formula	symmetry	functional	result
Ba3Ti2O7	Imm2	r²SCAN	cell volume (Z = 2) 344.1 Å³
rutile VO2	-	PBEsol	unit cell volume (6 atoms) 57.73 Å³